B8 magnesium telluride, -3% biaxial strain in the (11-20) plane | GGA-PBEsol | lowest optical phonon at the zone centre (negative if imaginary): 100.6 cm⁻¹ | mean electronic relative permittivity: 9.105 | long-wavelength refractive index (mean over directions): 3.018
MgAcSnBr [R-3m] | HSE06+D3(BJ) | lowest optical phonon at the zone centre (negative if imaginary): 37.14 cm⁻¹
KLaS2 [R-3m], +3% uniaxial strain along [1-100], other dimensions held | PET-OMat-S (machine-learned potential) | lowest optical phonon at the zone centre (negative if imaginary): 78.54 cm⁻¹
Ti2CuAl [Amm2] | PET-OMAD-S (machine-learned potential) | lowest optical phonon at the zone centre (negative if imaginary): 142.4 cm⁻¹
ordered Al0.75In0.25P0.25As0.25Sb0.5 [Amm2], on the lattice of Al3GaPAsSb2 | r²SCAN | lowest optical phonon at the zone centre (negative if imaginary): 50.09 cm⁻¹
antiperovskite tetracobalt nitride, +3% biaxial strain in the (111) plane | GGA-PBEsol | lowest optical phonon at the zone centre (negative if imaginary): 79.58 cm⁻¹
MgSn3Se4 [Cmmm] | r²SCAN | lowest optical phonon at the zone centre (negative if imaginary): 15.06 cm⁻¹
Sc2Te2S [R-3m] | rVV10 | lowest optical phonon at the zone centre (negative if imaginary): 53.97 cm⁻¹
Lu2BiAsO8 [C2] | GGA-PBEsol | lowest optical phonon at the zone centre (negative if imaginary): 71.87 cm⁻¹ | mean electronic relative permittivity: 5.340 | long-wavelength refractive index (mean over directions): 2.311
YScAu2Ge2 [P3m1], +1.6% biaxial strain in the (0001) plane, other dimensions held | r²SCAN | lowest optical phonon at the zone centre (negative if imaginary): 64.77 cm⁻¹
TaMoCo6 [P4/mmm] | MACE-MPA-0 (machine-learned potential) | lowest optical phonon at the zone centre (negative if imaginary): 116.5 cm⁻¹
ordered Cd0.5Zn0.5S0.75Te0.25 [R3m], -3% biaxial strain in the (0001) plane | GGA-PBEsol | lowest optical phonon at the zone centre (negative if imaginary): 18.79 cm⁻¹